First-principles data

According to HSEsol, Rb4I3Br [Pm-3m] (remark: doubtful: it includes the strain energy of another functional's geometry) has an excess enthalpy over a mechanical mixture of Fm-3m RbI and Fm-3m RbBr of 11.80 meV/atom.